With Ziman's formula (on r²SCAN's electron-phonon coupling, with PBEsol's spin-orbit correction), we obtain for Sr7Bi3O2 [I4/mmm] a phonon-limited TCR at room temperature (r2SCAN, including any SOC correction) of 0.348 % per K.
Calculations on RbPt₄Sn₁₂ [Im-3] with Ziman's formula (on r²SCAN's electron-phonon coupling, with PBEsol's spin-orbit correction) yield a phonon-limited TCR at room temperature (r2SCAN, including any SOC correction) of 0.344 % per K.